Calculated properties

orthorhombic C3InY3 [Pmma, #51] was studied in DFT-r2SCAN, where its number of 4d electrons per yttrium atom in filled states equals 1.9, its centroid of the occupied Y 4d PDOS (E_F = 0) equals -2.90 eV, its number of 5s electrons per indium atom in filled states equals 1.1, its centroid of the occupied In 5s PDOS (E_F = 0) equals -5.61 eV, its number of 5p electrons per indium atom in filled states equals 2.1 and its centroid of the occupied In 5p PDOS (E_F = 0) equals -2.42 eV.
cubic K4Np3O12Sr [Im-3m, #229] was studied in r2SCAN+U, where its number of 2p electrons per oxygen atom in filled states equals 4.7 and its mean energy of the filled oxygen 2p states measured from the valence band edge equals -1.96 eV.
hexagonal Bi2CrY6 [P-62m, #189] was studied in r2SCAN+rVV10, where its number of 4d electrons per yttrium atom in filled states equals 2.1, its centroid of the occupied Y 4d PDOS (E_F = 0) equals -1.49 eV, its number of 3d electrons per chromium atom in filled states equals 4.9, its centroid of the occupied Cr 3d PDOS (E_F = 0) equals -1.82 eV, its number of 6s electrons per bismuth atom in filled states equals 1.6 and its centroid of the occupied Bi 6s PDOS (E_F = 0) equals -11.38 eV.
Within DFT-r2SCAN, tetragonal Pd14ScY [P4/mmm, #123] is found to have a number of 4d electrons per yttrium atom in filled states of 2.0, a centroid of the occupied Y 4d PDOS (E_F = 0) of -2.99 eV, a number of 3d electrons per scandium atom in filled states of 1.6, a centroid of the occupied Sc 3d PDOS (E_F = 0) of -2.61 eV, a number of 4d electrons per palladium atom in filled states of 9.3 and a centroid of the occupied Pd 4d PDOS (E_F = 0) of -2.51 eV.